Simulation summary

Crystal  Symmetry  System  Functional  Result
Ba3UAgS6  R-3c, no. 167  Pa dopant on a U site (PaU), 1 in every 4 substituted  GGA-PBEsol  unit-cell parameter a 12.11 Å; c lattice constant 13.70 Å; mean dopant-site bond length (CN = 6) 2.617 Å; lattice volume change on a per-atom basis 0.291 %
WMoS3Se  P3m1  at 4 GPa  r²SCAN+D3(BJ)  unit-cell parameter a 3.168 Å; c lattice constant 11.99 Å; theoretical density 7.245 g cm⁻³; avg. NN distance r_NN 2.412 Å; minimum first-shell distance around W 2.392 Å; largest W–ligand distance in the first coordination shell 2.507 Å
Zr6IrSn2  P-62m  Pb substituting for Sn, 1 in 6  r²SCAN  unit-cell parameter a 8.033 Å; c lattice constant 3.560 Å; mean dopant-site bond length (CN = 9) 3.074 Å; lattice volume change on a per-atom basis 0.407 %
Y8InSn5  I-4, no. 82  -  r²SCAN  unit-cell parameter a 9.303 Å; c lattice constant 9.312 Å